Simulation summary

α-Hf2O9P2, wavelength: 248, thickness: 2000, diameter: 80, bias: 5, gap: HSE06, bands: semilocal, hole mobility: 1 / a photodiode's simulation (drift-diffusion from r2SCAN and HSE06, with an input set by hand) (remark: with an input set by hand; for evenly absorbed light, since the calculation absorbs none) / bandwidth (BW) as a photodiode 0.18 GHz / photodiode saturation current density 57.0 A/cm²
SrO2H2 [Pnma] / a photodiode's simulation (drift-diffusion, with HSE06's gap and AMSET on r2SCAN's bands) (remark: for evenly absorbed light, since the calculation absorbs none) / bandwidth (BW) as a photodiode 0.26 GHz / photodiode saturation current density 59.6 A/cm²